Calculated properties

At the r²SCAN level, Ca4Sc7ZrO16 (Pmc21) shows a magnetic moment of 0.00 μB per formula unit.
At the r²SCAN level, Cs3TlF4 (I4/mmm) shows a magnetic moment per formula unit of 0.00 μB.
At the r²SCAN level, KSmGeSe4 (P2_1, No. 4) (remark: 4f moments left out) shows a magnetic moment of 0.00 μB per formula unit.
According to vdW-DF-C09, CoCu (R-3m, No. 166) (remark: other calculations of this phase find no net moment) has a magnetic moment per formula unit of 1.47 μB.
According to r²SCAN, Co3Sn2Ge2 (Immm, No. 71) (remark: another spin order may be lower) has a total magnetic moment of 1.71 μB/formula unit.
According to DFT-LDA, Lu4NiN3 (P4mm, No. 99) has a total magnetic moment per formula unit of 0.00 μB.
According to r²SCAN+rVV10, HfCd7Sb16 (I222, No. 23) has a magnetic moment per formula unit of 0.00 μB.
At the r²SCAN+rVV10 level, Cs2HgGeTe4 (I-42m, No. 121) shows a magnetic moment of 0.00 μB/formula unit.
According to PBEsol+U, Ca3VO4 (Cmmm, No. 65) (remark: not the ground state) has a magnetic moment per formula unit of 3.00 μB.
According to r²SCAN+D4, YMO (P6_3cm, No. 185) has a net magnetic moment per f.u. of 1.33 μB.
At the PBEsol+SOC level, YCo2As2 (I4/mmm) shows a net magnetic moment of 1.44 μB per formula unit.
According to GGA-PBE, LuFeIn3 (P4/mmm) (remark: another spin order may be lower) has a net magnetic moment per f.u. of 0.63 μB.
At the r²SCAN+rVV10 level, IrReAs2Te2 (P-1, No. 2) shows a total spin moment per formula unit of 0.00 μB.
At the r²SCAN level, FePt3Ni12 (P4/mmm) shows a total spin moment per formula unit of 12.99 μB.
At the GGA-PBE level, TaNb5Fe7 (R3m, No. 160) (remark: another spin order may be lower) shows a total spin moment of 8.55 μB/formula unit.
According to r²SCAN, V3GaN (I4mm) has a magnetic moment of 0.00 μB/formula unit.